[DFT-r2SCAN] ordered LiTa0.5Nb0.5O2 (#187): vibrational free energy at 50 K = 71 meV/atom, vibrational free energy at 100 K = 71 meV/atom, vibrational free energy at 200 K = 65 meV/atom, vibrational free energy at 298 K = 53 meV/atom, vibrational free energy at 600 K = -19 meV/atom, vibrational free energy at 1000 K = -171 meV/atom
[DFT-r2SCAN] BaAl4 (#139): vibrational free energy at 50 K = 36 meV/atom, vibrational free energy at 100 K = 33 meV/atom, vibrational free energy at 200 K = 16 meV/atom, vibrational free energy at 298 K = -10 meV/atom, vibrational free energy at 600 K = -134 meV/atom, vibrational free energy at 1000 K = -358 meV/atom
[r2SCAN+U] CaMn7O12 (#204): vibrational free energy at 50 K = 64 meV/atom, vibrational free energy at 100 K = 62 meV/atom, vibrational free energy at 200 K = 54 meV/atom, vibrational free energy at 298 K = 39 meV/atom, vibrational free energy at 600 K = -45 meV/atom, vibrational free energy at 1000 K = -213 meV/atom
[r2SCAN+rVV10] (C6H8N4)I2 (#12): vibrational free energy at 50 K = 201 meV/atom, vibrational free energy at 100 K = 199 meV/atom, vibrational free energy at 200 K = 191 meV/atom, vibrational free energy at 298 K = 179 meV/atom, vibrational free energy at 600 K = 121 meV/atom, vibrational free energy at 1000 K = 7 meV/atom
[r2SCAN+U] scheelite ErCrO4: vibrational free energy at 50 K = 71 meV/atom, vibrational free energy at 100 K = 69 meV/atom, vibrational free energy at 200 K = 60 meV/atom, vibrational free energy at 298 K = 44 meV/atom, vibrational free energy at 600 K = -41 meV/atom, vibrational free energy at 1000 K = -208 meV/atom
[DFT-r2SCAN] LiSbF6 (lithium hexafluoroantimonate) (#148): vibrational free energy at 50 K = 58 meV/atom, vibrational free energy at 100 K = 56 meV/atom, vibrational free energy at 200 K = 44 meV/atom, vibrational free energy at 298 K = 23 meV/atom, vibrational free energy at 600 K = -76 meV/atom, vibrational free energy at 1000 K = -264 meV/atom
[DFT-r2SCAN] BaRh2Ge4S6 (#61): vibrational free energy at 50 K = 40 meV/atom, vibrational free energy at 100 K = 37 meV/atom, vibrational free energy at 200 K = 22 meV/atom, vibrational free energy at 298 K = -2 meV/atom, vibrational free energy at 600 K = -119 meV/atom, vibrational free energy at 1000 K = -332 meV/atom
[r2SCAN+rVV10] Ag2CdSiTe3S (#8): vibrational free energy at 50 K = 25 meV/atom, vibrational free energy at 100 K = 17 meV/atom, vibrational free energy at 200 K = -11 meV/atom, vibrational free energy at 298 K = -51 meV/atom, vibrational free energy at 600 K = -214 meV/atom, vibrational free energy at 1000 K = -490 meV/atom
[r2SCAN+rVV10] MnN2Se2 (#12): vibrational free energy at 50 K = 53 meV/atom, vibrational free energy at 100 K = 47 meV/atom, vibrational free energy at 200 K = 25 meV/atom, vibrational free energy at 298 K = -9 meV/atom, vibrational free energy at 600 K = -152 meV/atom, vibrational free energy at 1000 K = -397 meV/atom